DFT results

1. ZrV2O6 in P21/c: r2SCAN+U volume of the unit cell 371.9 Å³, number of formula units Z 4, volume per atom 10.33 Å³
2. Cd₄SnSiO₈ in P2/m, No. 10: DFT-PBEsol unit cell volume 165.7 Å³, number of atoms in the cell 14
3. CaCu₂S₂ in P3̄m1, No. 164: DFT (r2SCAN) unit cell volume 85.45 Å³, number of atoms in the cell 5
4. Ag₃ReO₅ in R3̄, No. 148: DFT (r2SCAN) unit cell volume (hexagonal axes, 54 atoms) 908.8 Å³